First-principles data

According to r²SCAN, InS$_{2}$Sc (R3m, no. 160) has a calculated energy gap of 0.52 eV.
At the DD-RSH-CAM with spin-orbit coupling level, B$_{16}$PoSe$_{15}$ (Cm, no. 8) shows a calculated energy gap of 2.83 eV.